Computed values

According to PBE+D3(BJ), 1T-HfSe<sub>2</sub> in P-3m1, trigonal has a conventional cell volume of 72.87 Å³ and a number of formula units Z of 1.
According to r²SCAN+U, PdCrF<sub>6</sub> in R-3, rhombohedral has a unit cell volume (hexagonal axes) of 287.3 Å³ and a number of formula units Z of 3.
At the DFT-r2SCAN level, Cd<sub>4</sub>SeSPo<sub>2</sub> in Ama2, orthorhombic shows a cell volume of 1034 Å³, a number of formula units Z of 4 and a volume per atom of 32.31 Å³.
According to DFT-PBEsol, In<sub>2</sub>Sn<sub>5</sub> in Immm, orthorhombic has a unit-cell volume of 374.4 Å³ and a number of formula units Z of 2.